Simulation summary

YCoGe (Pnma) was studied in r²SCAN, where its RMS atomic displacement (Y, a axis, 298 K) equals 0.072 angstrom, its rms displacement u_rms of Y along [010] at T = 298 K equals 0.073 angstrom, its square root of the c-axis mean-square displacement (MSD) of Y at 298 K equals 0.075 angstrom, its RMS atomic displacement (Co, a axis, 298 K) equals 0.086 angstrom, its rms displacement u_rms of Co along [010] at T = 298 K equals 0.076 angstrom and its square root of the c-axis mean-square displacement (MSD) of Co at 298 K equals 0.079 angstrom.